{"compound": "Bi2 S1 Se2", "space_group": "R3m, no. 160", "system": "sulfur-site fluorine", "method": "HSE", "(0/+) defect level above the top of the valence band [eV]": 1.11, "(0/+) defect level below the bottom of the conduction band [eV]": 0.00}
{"compound": "cubic GaN(110) on orthorhombic BaSi2O5(100)", "method": "r²SCAN+rVV10 with HSE06 band edges", "valence band step from BaSi2O5 to GaN [eV]": 2.35, "conduction band step from BaSi2O5 to GaN [eV]": -1.33}
{"compound": "As3 N1 Sn2 Zn2", "space_group": "C2, no. 5", "method": "harmonic phonons in HSE06 (as a correction to r²SCAN's)", "average phonon frequency (HSE06) [cm⁻¹]": 200, "harmonic ZPVE at the HSE06 level [meV per atom]": 37.2, "minimum phonon frequency over cell-doubling q-points from HSE06 (negative values denote imaginary frequencies) [cm⁻¹]": 53, "highest phonon wavenumber from the HSE06 hybrid functional [cm⁻¹]": 554, "⟨F⟩_Sn (HSE06) [N/m]": 202, "tin phonon band centre (HSE06 hybrid functional) [cm⁻¹]": 148}
{"compound": "Cr1 Ge1 Ti1", "space_group": "P-62m, no. 189", "method": "r²SCAN + spin-orbit coupling", "MAE density [MJ/m³]": 0.15, "magnetocrystalline energy [meV per magnetic atom]": 0.043, "magnetocrystalline anisotropy field μ₀H_A [T]": 0.87, "κ (magnetic hardness)": 0.99, "theoretical (BH)_max [kJ/m³]": 39, "spin magnetization [T]": 0.44}
{"compound": "I-42d CuInTe2(110) on F-43m ZnTe(110)", "method": "r²SCAN+rVV10", "valence band step from ZnTe to CuInTe2 [eV]": 0.53}
{"compound": "Cl6 Cs1 Fe2 Li1", "space_group": "P1, no. 1", "method": "r²SCAN+U+rVV10 shifted to the HSE06 gap", "energy at which direct absorption first reaches 1 per micrometre [eV]": 3.90, "calculated excess of the optical onset over the energy gap [eV]": 0.20, "energy at which direct absorption first reaches 10 per micrometre [eV]": 5.37, "direct absorption coefficient at 589 nm [per μm]": 0.00, "ideal solar cell efficiency for a 0.5 μm thick absorber with direct absorption only [%]": 0.2}
{"compound": "ScMg5Ga6", "space_group": "Immm", "method": "r²SCAN", "ε_2^inter(3 eV)": 14, "ε_2^inter(5 eV)": 4.0}
{"compound": "P1 Se2 Zr2", "space_group": "R-3m, no. 166", "method": "r²SCAN+rVV10, with independent particles", "extinction coefficient κ of the film at a wavelength of 365 nm": 1.78, "Re(ñ) of the film at 365 nm": 3.08}
{"compound": "Li1 Sm2 Te5 Y1", "space_group": "Cmc21, no. 36", "method": "r²SCAN", "crystallographic density D_x [g cm⁻³]": 6.45, "signed distance to the hull of all other phases (positive above) [meV per atom]": 104, "electronic DOS g(E_F) [per eV per atom]": 0.03}
{"compound": "KEuSiS4", "space_group": "P21", "method": "r²SCAN", "average phonon frequency ⟨ω⟩ [cm⁻¹]": 210, "first-moment Debye temperature [K]": 403, "widest gap in the phonon density of states [cm⁻¹]": 125, "zero-point vibrational energy (ZPVE) [meV per atom]": 39.1, "constant-volume specific heat capacity at 298 K [J/(g K)]": 0.449}
{"compound": "Ag1 Zn2", "space_group": "Cmcm, no. 63", "method": "r²SCAN", "width of the hyperbolic frequency range [eV]": 0.00, "absorptive part ε_2 of the interband dielectric function averaged from 800 to 2500 nm": 24}
{"compound": "Cu2 Pd1 Pt9", "space_group": "P4/mmm, no. 123", "method": "r²SCAN", "Pd 4d contribution to N(E_F) in states per eV per Pd atom": 0.80, "Pt 5d contribution to N(E_F) in states per eV per Pt atom": 0.90, "Cu 3d contribution to N(E_F) in states per eV per Cu atom": 0.28}
{"compound": "Au1 Cl36 Pu6 Rb5", "space_group": "R3, no. 146", "method": "r²SCAN+U", "calculated band gap [eV]": 0.69}
{"compound": "C6H17Cl3GeO2P2", "space_group": "P-1, no. 2", "method": "r²SCAN+rVV10", "d_NN(H–O) [Å]": 1.05, "d_NN(H–C) [Å]": 1.09, "d_NN(P–O) [Å]": 1.51, "d_NN(Ge–Cl) [Å]": 2.32}
{"compound": "Al1 Ga4 Mg1", "space_group": "P-6m2, no. 187", "method": "r²SCAN", "cell volume per atom [Å3/atom]": 18.3}
{"compound": "Zr4InC2Sb", "space_group": "P-6m2", "method": "r²SCAN", "unscreened Drude plasma frequency ħω_p [eV]": 4.13, "minimum unscreened ħω_p over polarizations [eV]": 2.24, "lowest plasmon energy [eV]": 16.15, "−ε′/ε″ (633 nm)": 0.12, "total solar absorptance of an opaque surface [%]": 44, "luminous transmittance of a 10 nm thick film [%]": 29}
{"compound": "Li2SrOs2O7", "space_group": "I4/mmm", "method": "r²SCAN", "magnitude of the spin contribution to the osmium magnetic moment in the presence of SOC [Bohr magnetons]": 0.99}
{"compound": "wurtzite GaAs", "system": "shear strain of +5.4% between the [0001] and [1-100] directions", "method": "r²SCAN+D4", "strong-absorption onset (α = 10 μm⁻¹) [eV]": 2.420, "reflectance (589 nm) [%]": 34.56, "refractive index n (λ = 589 nm)": 3.839, "imaginary part of the refractive index at 589 nm": 0.228, "refractive index n (λ = 193 nm)": 1.398, "imaginary part of the refractive index at 193 nm": 2.858, "expt.": "unstrained GaAs (zincblende, F-43m): refractive index 3.4 (300 K)"}
{"compound": "Fe1 Ni1 Sb6", "space_group": "Pn-3, no. 201", "system": "temperature: 300, grain: 50", "method": "Boltzmann equation in PET-MAD, on a structure that the potential relaxed and DFT didn't", "orientationally averaged lattice thermal conductivity κ_lat with grain-boundary scattering (d = 50 nm, T = 300 K, ML potential, BTE) [W/m·K]": 2.21}
{"compound": "NaBiCdO4", "space_group": "Imma", "method": "r²SCAN shifted to the HSE06 gap", "calculated excess of the optical onset over the energy gap [eV]": 0.91, "energy at which direct absorption first reaches 10 per micrometre [eV]": 3.29, "direct absorption coefficient at 589 nm [per μm]": 0.11, "ideal solar cell efficiency for a 0.5 μm thick absorber with direct absorption only [%]": 9.1}
{"compound": "Co2 Mn1 O6", "space_group": "P-1, no. 2", "method": "r²SCAN+U+rVV10", "C45 [GPa]": 2.9, "C46 [GPa]": -2.9, "C56 [GPa]": -53.7}
{"compound": "Cd2 Cs3 Cu1 F9", "space_group": "C2/m, no. 12", "method": "r²SCAN+U", "⟨V_Bader⟩(Cs) [Å3]": 30.2, "⟨V_Bader⟩(Cu) [Å3]": 9.2, "⟨V_Bader⟩(Cd) [Å3]": 14.0, "⟨V_Bader⟩(F) [Å3]": 14.0}
{"compound": "Co7Sb2O12", "space_group": "C2", "method": "r²SCAN+U", "cell volume per atom [Å3/atom]": 11.4}
{"compound": "CdIn2Po4", "space_group": "I-4", "method": "r²SCAN+rVV10", "energy above the hull (EAH) [meV per atom]": 0.0, "E_coh [eV/atom]": 2.65, "crystallographic density D_x [g cm⁻³]": 7.39, "ΔE_f with SOC [eV/atom]": -0.232}
{"compound": "AuInS", "space_group": "P21/c", "system": "Sn on In's site, in the growth that favours it most", "method": "r²SCAN with HSE06 band edges", "defect formation energy ΔH_D,q (q = +1, E_F = E_V) [eV]": -0.67, "defect formation energy ΔH_D,q (q = 0, E_F = E_V) [eV]": 0.70}
{"compound": "Pd5 Pt1 Zn6", "space_group": "Immm, no. 71", "method": "r²SCAN", "unscreened Drude plasma frequency ħω_p [eV]": 6.61, "minimum unscreened ħω_p over polarizations [eV]": 5.43, "−ε′/ε″ (633 nm)": 0.74, "total solar absorptance of an opaque surface [%]": 30, "luminous transmittance of a 10 nm thick film [%]": 40, "width of the hyperbolic frequency range [eV]": 0.00}
{"compound": "Ru1 Ta1 Ti2", "space_group": "P4/mmm, no. 123", "system": "lattice parameters set to ZrTi2Ru values", "method": "GGA-PBEsol", "product of resistivity and electron mean free path in the ab plane [10⁻¹⁶ Ω m²]": 7.422, "ρλ product along [001] [10⁻¹⁶ Ω m²]": 21.61}
{"compound": "Ca3 Dy1 Sb3", "space_group": "Cc, no. 9", "method": "HSE", "remark": "4f levels left out", "calculated band gap [eV]": 0.95}
{"compound": "Ba2 Bi2 Mg1", "space_group": "Cmc21, no. 36", "system": "interstitial hydrogen", "method": "r²SCAN+rVV10 with HSE06 band edges", "(-/+) defect level above the top of the valence band [eV]": 0.26, "(-/+) defect level below the bottom of the conduction band [eV]": 0.70}
{"compound": "CrTa8Nb7S8", "space_group": "P4mm", "method": "r²SCAN+rVV10", "crystallographic density D_x [g cm⁻³]": 9.80, "E_coh [eV/atom]": 6.68, "electronic DOS g(E_F) [per eV per atom]": 0.479}
{"compound": "Al1 Cs2 H6 Li1", "space_group": "P-3m1, no. 164", "method": "r²SCAN", "energy above the hull (EAH) [meV per atom]": 0.0, "E_coh [eV/atom]": 2.44, "crystallographic density D_x [g cm⁻³]": 3.13}
{"compound": "S3 Sb4 Se3", "space_group": "Pmc21, no. 26", "method": "r²SCAN and r²SCAN+rVV10", "remark": "signs depend on the cell's orientation", "lattice contribution to the linear electro-optic coefficient r42 [pm/V]": 2.59, "lattice contribution to the linear electro-optic coefficient r51 [pm/V]": 2.62, "lattice contribution to the linear electro-optic coefficient r23 [pm/V]": 0.17, "lattice contribution to the linear electro-optic coefficient r33 [pm/V]": -0.19, "lattice contribution to the linear electro-optic coefficient r13 [pm/V]": -0.02}